compound, space group, system, method, result, measured
trigonal BAl2P3, P3m1, -, PET-MAD-S 1.6+D3(BJ) (machine-learned potential), volume 17 Å³/atom, -
monoclinic Na2TeO3, P2_1/c, -, r2SCAN+rVV10, heavier-carrier mean m* 1.59 m_0; heavier-to-lighter carrier mean effective mass ratio 2.08, -
trigonal ZrSSe, P3m1, "two-dimensional crystal, 1L nanosheet", PBE+D3(BJ), cleavage energy 0.4 J/m², -
TlPbOF, P4/nmm, -, r2SCAN+rVV10, volume 21 Å³/atom, -
perovskite-type RbNbO3, Amm2, start: r²SCAN, GW (G0W0@r2SCAN), calculated electronic band gap 3.9 eV, -
rhombohedral TaNaN2, R-3m, biaxially strained by -2.4% in the (11-20) plane, HSE06@PBE, calculated electronic band gap 2.2 eV, -
sulvanite NbCu3Te4, -, temperature: 300, GGA-PBEsol, "κL in the highest-conductivity direction (BTE, PBEsol, 300 K) 5.52 W m⁻¹ K⁻¹; smallest principal value of the PBEsol BTE lattice thermal conductivity tensor at room temperature 5.52 W m⁻¹ K⁻¹; lattice thermal conductivity anisotropy κ_max/κ_min at room temperature (PBEsol, BTE) 1.00; PBEsol-BTE mean phonon thermal conductivity at room temperature neglecting phonon-isotope scattering 5.62 W m⁻¹ K⁻¹; mean relative phonon linewidth at room temperature (BTE, PBEsol) 0.9 %; mean free path at which the normalised cumulative κph reaches 0.5 at room temperature in PBEsol BTE calculations 77.6 nm", -
rhombohedral C, R-3m, "two-dimensional crystal, 3-layer-thick film", rev-vdW-DF2, cleavage energy 0.4 J/m², -
B2 CsF, -, -, r²SCAN, density 5.25 g/cm³; crystal binding energy relative to isolated atoms 3.56 eV atom⁻¹, "CsF (Fm-3m): cohesive energy = 171.5 kcal/mol; CsF (NaCl structure, Fm-3m): density = 4.627 g/cm³"
rhombohedral SnBi2Te2, R-3m, -, r²SCAN, density 7.84 g/cm³; energy above the lowest-energy combination of other phases 96 meV atom⁻¹; crystal binding energy relative to isolated atoms 2.58 eV atom⁻¹; DOS at the Fermi level 0.42 per eV per atom, -
tetragonal InMg4Ca4Sr, P4/m, -, r²SCAN, density 2.41 g/cm³; energy above the lowest-energy combination of other phases 49 meV atom⁻¹; crystal binding energy relative to isolated atoms 2.12 eV atom⁻¹; DOS at the Fermi level 0.71 per eV per atom, -
orthorhombic AlOCl, Pca2_1, -, r2SCAN+D4, density 2.34 g/cm³; energy above the lowest-energy combination of other phases 33 meV atom⁻¹, "AlOCl (Pmmn): density = 2.6 g/cm³ (powder, X-ray density, X-ray diffraction)"
orthorhombic Ga3Sc2, Fdd2, -, r²SCAN, density 5.43 g/cm³; energy above the lowest-energy combination of other phases 19 meV atom⁻¹; crystal binding energy relative to isolated atoms 3.96 eV atom⁻¹; DOS at the Fermi level 0.65 per eV per atom, -
Pr3MnBi5, P63/mcm, -, r²SCAN, formation enthalpy -0.7 eV atom⁻¹, -
CaRu2As2, I4/mmm, -, GGA-PBEsol, electrical resistivity of a square nanowire 8 nm wide at room temperature 29.2 μΩ·cm, -
tetragonal ordered RbCuSe0.5Te0.5, P4mm, -, HSE06, calculated lowest direct bandgap 1.427 eV, -
rhombohedral V3CuS6, R3, -, r²SCAN, formation enthalpy -1.0 eV atom⁻¹, -
monoclinic GaNaSi2N4, Pc, -, r2SCAN+rVV10, volume 11 Å³/atom, -
δ-YH2, -, -, r²SCAN, density 4.29 g/cm³; crystal binding energy relative to isolated atoms 3.73 eV atom⁻¹; DOS at the Fermi level 0.216 per eV per atom, density = 4.29 g/cm³ (fcc)
rhombohedral ordered CdS0.8Te0.2, R3m, -, MACE-MPA-0 (machine-learned potential), lowest q = 0 optical phonon frequency ν_opt (minus sign if imaginary) 23.43 cm^-1, -
BaIBr, Pnma, -, GGA-PBE, density 4.95 g/cm³; energy above the lowest-energy combination of other phases -18 meV atom⁻¹; crystal binding energy relative to isolated atoms 3.59 eV atom⁻¹, "BaIBr (Pnma): density = 5.2 g/cm³ (single crystal, Eu-doped)"
α-Ta5Si3, I4/mcm, -, r2SCAN+rVV10, density 13.08 g/cm³; energy above the lowest-energy combination of other phases -60 meV atom⁻¹; crystal binding energy relative to isolated atoms 7.70 eV atom⁻¹; DOS at the Fermi level 0.33 per eV per atom, density = 13.06 g/cm³ (X-ray)
orthorhombic Zn2HgS3, Cmc2_1, -, "r2SCAN, of the electrons alone, at long wavelengths", birefringence Δn 0.011; refractive index (RI) 2.500, -
rhombohedral Mo3Ta2, R-3m, -, GGA-PBEsol, basal-plane ρλ 8.243 10⁻¹⁶ Ω m²; ρλ product along [001] 10.56 10⁻¹⁶ Ω m²; νH 0.319; polycrystalline longitudinal elastic wave velocity vl 5.418 km/s; vt (polycrystal) 2.794 km/s; θD from elastic constants 368.4 K, -
orthorhombic KAsH2, Imm2, -, r²SCAN, static dielectric constant 6, -
tetragonal PdNiRb2F6, P4/mmm, element: Pd, PBEsol+U+V (U and V by linear response), PBEsol+U+V max. site moment 1.72 Bohr magnetons, -
tetragonal SnCs2Br2Cl4, I4/mmm, -, optB88-vdW, formation enthalpy -1.7 eV atom⁻¹, -
cubic CsBF4, F-43m, -, r²SCAN, density 3.25 g/cm³; energy above the lowest-energy combination of other phases 17 meV atom⁻¹; crystal binding energy relative to isolated atoms 4.98 eV atom⁻¹, "CsBF4 (barite type, Pnma): density = 3.305 g/cm³"